DFT results

[r2SCAN with HSE06 band edges] Y3Ga5O12 garnet, Cl incorporated on the O sublattice, Δμ at the growth limit of lowest defect ΔHf: formation energy with Fermi level at valence band top (charge +1) = -1.34 eV, formation energy with Fermi level at valence band top (charge -1) = 8.31 eV
[DFT (r2SCAN)] orthorhombic CuPdAsSe2 [Cmc2_1]: elastic constant (C11) = 129 GPa, elastic constant (C12) = 84.5 GPa, elastic constant (C13) = 55.9 GPa, elastic constant (C22) = 134 GPa, elastic constant (C23) = 58.7 GPa, elastic constant (C33) = 169 GPa
[DFT (r2SCAN)] interface between YAs and 6H-SiC(000-1): interface energy = 2.50 J/m²
[DFT (r2SCAN)] trigonal CdIrTeO6 [P-31c]: formation energy = -1.07 eV/atom
[HSE06+SOC] LiSrSb [Pnma], electrons: Seebeck coefficient at 300 K (doping 1e+18 per cm³) = -430 μV/K, Seebeck coefficient at 300 K (doping 1e+19 per cm³) = -239 μV/K, Seebeck coefficient at 300 K (doping 1e+20 per cm³) = -106 μV/K, Seebeck coefficient at 300 K (doping 1e+21 per cm³) = -38 μV/K
[DFT (r2SCAN)] orthorhombic AgAlSnS4 [Imma]: electron density of states mass = 0.24 m_e, effective density of conduction states at 300 K = 2.9e+18 per cm³, distance to the next conduction band = 0.30 eV, hole mass = 0.81 m_e, hole density of states mass = 4.9 m_e, effective density of valence states at 300 K = 2.8e+20 per cm³
[hybrid DFT (HSE06)] triclinic C26H36MnN2O14 [P-1]: theoretical band gap = 4.02 eV
[DFT (r2SCAN)] orthorhombic PdAg2Se [Cmcm], under biaxial strain of -2.25% in the (001) plane, other dimensions fixed: mean distance to the nearest neighbour = 2.518 Å, shortest distance from Pd to its first shell of neighbours = 2.422 Å, longest distance from Pd to its first shell of neighbours = 2.422 Å
[r2SCAN+rVV10] orthorhombic Na2AsTe2 [P2_12_12_1]: energy above hull = 0.0 meV/atom, cohesive energy = 2.75 eV/atom, density = 4.26 g/cm³, formation energy with spin-orbit coupling = -0.677 eV/atom
[DFT (r2SCAN)] monoclinic Eu6Mg7H26 [C2/m]: mean electron effective mass = 1.10 m_e
[DFT (r2SCAN)] NaDyPd6O8 [Pm-3]: plasma frequency = 1.05 eV, rms Fermi velocity = 1.83 ×10⁵ m/s, resistivity times mean free path = 90.6 ×10⁻¹⁶ Ω m²
[r2SCAN+SOC] hexagonal YCdGa [P6_3mc], at a pressure of 4 GPa: density of states within about 0.2 eV of the Fermi level = 0.134 states/eV per atom